First-principles data

Mn$_{3}$Si$_{2}$Te$_{6}$ (No. 163), at 600 K by r2SCAN+rVV10 -> lattice thermal conductivity along the a axis within a single 100 nm grain 0.73 W/mK, b-axis κ$_{ph}$ within one 100 nm crystallite 0.73 W/mK, intragrain lattice thermal conductivity along c for a grain size of 100 nm 0.51 W/mK
Sr$_{2}$GeO$_{4}$ (No. 70), at 600 K by DFT-r2SCAN -> lattice thermal conductivity along the a axis within a single 100 nm grain 2.0 W/mK, b-axis κ$_{ph}$ within one 100 nm crystallite 2.3 W/mK, intragrain lattice thermal conductivity along c for a grain size of 100 nm 2.1 W/mK
AlSb (No. 136), at 300 K by r2SCAN+rVV10 -> lattice thermal conductivity along the a axis within a single 100 nm grain 7.2 W/mK, b-axis κ$_{ph}$ within one 100 nm crystallite 7.2 W/mK, intragrain lattice thermal conductivity along c for a grain size of 100 nm 10 W/mK
MoF3 (R-3c), at 300 K by r2SCAN+U -> lattice thermal conductivity along the a axis within a single 100 nm grain 5.7 W/mK, b-axis κ$_{ph}$ within one 100 nm crystallite 5.7 W/mK, intragrain lattice thermal conductivity along c for a grain size of 100 nm 9.4 W/mK
SrGaAlS$_{4}$ (No. 125), at 600 K by DFT-r2SCAN -> lattice thermal conductivity along the a axis within a single 100 nm grain 0.94 W/mK, b-axis κ$_{ph}$ within one 100 nm crystallite 0.94 W/mK, intragrain lattice thermal conductivity along c for a grain size of 100 nm 3.0 W/mK
Cu$_{2}$ZnSiTe$_{3}$S (No. 8), at 600 K by DFT-r2SCAN -> lattice thermal conductivity along the a axis within a single 100 nm grain 1.8 W/mK, b-axis κ$_{ph}$ within one 100 nm crystallite 1.8 W/mK, intragrain lattice thermal conductivity along c for a grain size of 100 nm 1.6 W/mK
Th$_{2}$N$_{2}$Se (No. 164), at 300 K by DFT-r2SCAN -> lattice thermal conductivity along the a axis within a single 100 nm grain 11 W/mK, b-axis κ$_{ph}$ within one 100 nm crystallite 11 W/mK, intragrain lattice thermal conductivity along c for a grain size of 100 nm 4.2 W/mK
Li$_{4}$SeO$_{5}$ (No. 15), at 600 K by DFT-r2SCAN -> lattice thermal conductivity along the a axis within a single 100 nm grain 4.4 W/mK, b-axis κ$_{ph}$ within one 100 nm crystallite 2.6 W/mK, intragrain lattice thermal conductivity along c for a grain size of 100 nm 3.0 W/mK
Cs$_{4}$CaMg$_{3}$F$_{12}$ (No. 166), at 300 K by DFT-r2SCAN -> lattice thermal conductivity along the a axis within a single 100 nm grain 1.3 W/mK, b-axis κ$_{ph}$ within one 100 nm crystallite 1.3 W/mK, intragrain lattice thermal conductivity along c for a grain size of 100 nm 1.9 W/mK
Mg$_{6}$ZnMnO$_{8}$ (No. 123), at 300 K by r2SCAN+U -> lattice thermal conductivity along the a axis within a single 100 nm grain 9.6 W/mK, b-axis κ$_{ph}$ within one 100 nm crystallite 9.6 W/mK, intragrain lattice thermal conductivity along c for a grain size of 100 nm 8.5 W/mK
BaTa$_{2}$O$_{6}$ (No. 12), at 300 K by DFT-r2SCAN -> lattice thermal conductivity along the a axis within a single 100 nm grain 2.4 W/mK, b-axis κ$_{ph}$ within one 100 nm crystallite 5.1 W/mK, intragrain lattice thermal conductivity along c for a grain size of 100 nm 1.9 W/mK
Ba$_{3}$Al(BO$_{3}$)$_{3}$ (No. 148), at 300 K by DFT-r2SCAN -> lattice thermal conductivity along the a axis within a single 100 nm grain 1.9 W/mK, b-axis κ$_{ph}$ within one 100 nm crystallite 1.9 W/mK, intragrain lattice thermal conductivity along c for a grain size of 100 nm 2.8 W/mK
MnSc$_{2}$SnO$_{6}$ (No. 146), at 300 K by r2SCAN+U -> lattice thermal conductivity along the a axis within a single 100 nm grain 5.1 W/mK, b-axis κ$_{ph}$ within one 100 nm crystallite 5.1 W/mK, intragrain lattice thermal conductivity along c for a grain size of 100 nm 5.0 W/mK
ordered AgBSe$_{0.5}$S$_{1.5}$ (No. 5), at 300 K by DFT-r2SCAN -> lattice thermal conductivity along the a axis within a single 100 nm grain 1.3 W/mK, b-axis κ$_{ph}$ within one 100 nm crystallite 1.3 W/mK, intragrain lattice thermal conductivity along c for a grain size of 100 nm 1.3 W/mK
CaMg$_{3}$O$_{4}$ (No. 65), at 600 K by DFT-r2SCAN -> lattice thermal conductivity along the a axis within a single 100 nm grain 5.4 W/mK, b-axis κ$_{ph}$ within one 100 nm crystallite 5.4 W/mK, intragrain lattice thermal conductivity along c for a grain size of 100 nm 5.8 W/mK
CsGa$_{3}$ (No. 119), at 600 K by DFT-r2SCAN -> lattice thermal conductivity along the a axis within a single 100 nm grain 0.68 W/mK, b-axis κ$_{ph}$ within one 100 nm crystallite 0.68 W/mK, intragrain lattice thermal conductivity along c for a grain size of 100 nm 0.70 W/mK